DFT results

At the PET-OMat-S (machine-learned potential) level, Ba2MnHgS4 in P4/mmm shows a cell volume of 243.8 Å³ and a number of formula units Z of 1.
According to PET-OMat-S (machine-learned potential), wurtzite BeO in P63mc has a cell volume (4 atoms) of 28.25 Å³ and a volume per atom of 7.064 Å³.
According to MACE-MPA-0 (machine-learned potential), TiMn2 in P63/mmc has a cell volume of 152.1 Å³ and a number of formula units Z of 4.
According to rSCAN, tetragonal V3Re intermetallic in P4/mmm, No. 123 has a cell volume (Z = 1) of 53.83 Å³ and a volume per atom of 13.46 Å³.